Simulation summary

Y7BCl12 [R-3]
functional: r2SCAN+rVV10
field gradient Vzz (B): 0.15 ×10²¹ V/m²
field gradient's asymmetry (B): 0.00
quadrupole coupling size (B): 0.143 MHz
highest NQR line (B): 0.071 MHz

Co1 Fe6 Rh5 [Immm]
functional: DFT (r2SCAN)
field gradient Vzz (Co): -0.18 ×10²¹ V/m²
field gradient's asymmetry (Co): 0.25
quadrupole coupling size (Co): 1.85 MHz
highest NQR line (Co): 0.394 MHz

Y2AgSe [Cmcm]
functional: DFT (r2SCAN)
field gradient Vzz (Ag): -12.3 ×10²¹ V/m²
field gradient's asymmetry (Ag): 0.09
field gradient Vzz (Se): -2.69 ×10²¹ V/m²
field gradient's asymmetry (Se): 0.50

Eu1 H1 I1 [P4/nmm]
functional: r2SCAN+rVV10
field gradient Vzz (Eu): 7.88 ×10²¹ V/m²
field gradient's asymmetry (Eu): 0.00
quadrupole coupling size (Eu): 172 MHz
highest NQR line (Eu): 51.6 MHz
field gradient Vzz (H): -0.059 ×10²¹ V/m²
field gradient's asymmetry (H): 0.00

ordered TiGe₀.₅Si₀.₅ [P2₁/m]
functional: DFT (r2SCAN)
field gradient Vzz (Ge): -5.39 ×10²¹ V/m²
field gradient's asymmetry (Ge): 0.98
quadrupole coupling size (Ge): 25.5 MHz
highest NQR line (Ge): 3.90 MHz
field gradient Vzz (Si): -1.31 ×10²¹ V/m²
field gradient's asymmetry (Si): 0.22

Y6RuIr5 [Immm]
functional: DFT (r2SCAN)
field gradient Vzz (Ru): -0.87 ×10²¹ V/m²
field gradient's asymmetry (Ru): 0.24
quadrupole coupling size (Ru): 9.71 MHz
highest NQR line (Ru): 2.88 MHz

Au2 Pd1 Sr2 [C2/m]
functional: DFT (r2SCAN)
field gradient Vzz (Pd): 7.73 ×10²¹ V/m²
field gradient's asymmetry (Pd): 0.40
quadrupole coupling size (Pd): 123 MHz
highest NQR line (Pd): 35.9 MHz

AuGaTe4 [C2/m]
functional: r2SCAN+rVV10
field gradient Vzz (Ga): 2.13 ×10²¹ V/m²
field gradient's asymmetry (Ga): 0.04
quadrupole coupling size (Ga): 8.82 MHz
highest NQR line (Ga): 4.41 MHz

As1 Ba1 K1 S3 [P2₁/c]
functional: r2SCAN+rVV10
field gradient Vzz (K): 1.77 ×10²¹ V/m²
field gradient's asymmetry (K): 0.56
quadrupole coupling size (K): 2.58 MHz
highest NQR line (K): 1.35 MHz
field gradient Vzz (Ba): -3.65 ×10²¹ V/m²
field gradient's asymmetry (Ba): 0.61

RbNaNiP2 [Cmcm]
functional: DFT (r2SCAN)
field gradient Vzz (P): 6.08 ×10²¹ V/m²
field gradient's asymmetry (P): 0.30

Ge1 Rb1 Se3 Tl1 [C2/m]
functional: r2SCAN+rVV10
field gradient Vzz (Rb): 3.18 ×10²¹ V/m²
field gradient's asymmetry (Rb): 0.24
quadrupole coupling size (Rb): 10.3 MHz
highest NQR line (Rb): 5.18 MHz
field gradient Vzz (Tl): -11.0 ×10²¹ V/m²
field gradient's asymmetry (Tl): 0.57

O9 Rh1 Ru2 Sr3 [P3̄m1]
functional: DFT (r2SCAN)
field gradient Vzz (Rh): 0.38 ×10²¹ V/m²
field gradient's asymmetry (Rh): 0.00
field gradient Vzz (Ru): -0.22 ×10²¹ V/m²
field gradient's asymmetry (Ru): 0.00
quadrupole coupling size (Ru): 2.48 MHz
highest NQR line (Ru): 0.744 MHz

C₅H₁₂N₂O [C2/c]
functional: r2SCAN+rVV10
field gradient Vzz (O): -13.7 ×10²¹ V/m²
field gradient's asymmetry (O): 0.54
quadrupole coupling size (O): 8.49 MHz
highest NQR line (O): 2.42 MHz
field gradient Vzz (N): -10.8 ×10²¹ V/m²
field gradient's asymmetry (N): 0.03

Cs1 P2 S7 V1 [C2]
functional: DFT (r2SCAN)
field gradient Vzz (Cs): 5.25 ×10²¹ V/m²
field gradient's asymmetry (Cs): 0.55
quadrupole coupling size (Cs): 0.436 MHz
highest NQR line (Cs): 0.090 MHz
field gradient Vzz (V): -7.57 ×10²¹ V/m²
field gradient's asymmetry (V): 0.21

Ca2IrAu [P4/mmm]
functional: DFT (r2SCAN)
field gradient Vzz (Ca): -0.37 ×10²¹ V/m²
field gradient's asymmetry (Ca): 0.00
quadrupole coupling size (Ca): 0.361 MHz
highest NQR line (Ca): 0.077 MHz

FrZnCmS₃ [Cmcm]
functional: r2SCAN+rVV10
field gradient Vzz (Fr): 15.4 ×10²¹ V/m²
field gradient's asymmetry (Fr): 0.61
field gradient Vzz (Zn): -5.11 ×10²¹ V/m²
field gradient's asymmetry (Zn): 0.02
quadrupole coupling size (Zn): 15.1 MHz
highest NQR line (Zn): 4.52 MHz

C14H14MoO6 [P-1]
functional: r2SCAN+rVV10
field gradient Vzz (Mo): 7.99 ×10²¹ V/m²
field gradient's asymmetry (Mo): 1
quadrupole coupling size (Mo): 4.25 MHz
highest NQR line (Mo): 1.12 MHz

SbSe [Imm2]
functional: r2SCAN+rVV10
field gradient Vzz (Sb): -24.7 ×10²¹ V/m²
field gradient's asymmetry (Sb): 0.36
quadrupole coupling size (Sb): 324 MHz
highest NQR line (Sb): 94.9 MHz
field gradient Vzz (Se): -34.9 ×10²¹ V/m²
field gradient's asymmetry (Se): 0.16

Hf1 Mn1 S3 Tl1 [Cmcm]
functional: DFT (r2SCAN)
field gradient Vzz (Tl): -5.28 ×10²¹ V/m²
field gradient's asymmetry (Tl): 0.11
field gradient Vzz (Mn): -5.14 ×10²¹ V/m²
field gradient's asymmetry (Mn): 0.12
quadrupole coupling size (Mn): 41.0 MHz
highest NQR line (Mn): 12.3 MHz

MgPd9Sn2 [P4/mmm]
functional: DFT (r2SCAN)
field gradient Vzz (Mg): 0.17 ×10²¹ V/m²
field gradient's asymmetry (Mg): 0.00
quadrupole coupling size (Mg): 0.806 MHz
highest NQR line (Mg): 0.242 MHz
field gradient Vzz (Sn): -0.71 ×10²¹ V/m²
field gradient's asymmetry (Sn): 0.00

Zr2VMn3 [R-3m]
functional: DFT (r2SCAN)
field gradient Vzz (Zr): -1.78 ×10²¹ V/m²
field gradient's asymmetry (Zr): 0.00
quadrupole coupling size (Zr): 7.56 MHz
highest NQR line (Zr): 2.27 MHz
field gradient Vzz (V): -2.35 ×10²¹ V/m²
field gradient's asymmetry (V): 0.00

La₃Cr₂CmV₂O₁₂ [Pmm2]
functional: r2SCAN+U
field gradient Vzz (Cr): -1.10 ×10²¹ V/m²
field gradient's asymmetry (Cr): 0.81
quadrupole coupling size (Cr): 3.98 MHz
highest NQR line (Cr): 2.20 MHz
field gradient Vzz (V): 7.43 ×10²¹ V/m²
field gradient's asymmetry (V): 0.53

SbAs [C2/m]
functional: r2SCAN+rVV10
field gradient Vzz (Sb): -17.4 ×10²¹ V/m²
field gradient's asymmetry (Sb): 0.19
quadrupole coupling size (Sb): 228 MHz
highest NQR line (Sb): 67.9 MHz
field gradient Vzz (As): -9.03 ×10²¹ V/m²
field gradient's asymmetry (As): 0.51

C16H6O8Pb2 [C2/m]
functional: r2SCAN+rVV10
field gradient Vzz (Pb): -31.4 ×10²¹ V/m²
field gradient's asymmetry (Pb): 0.70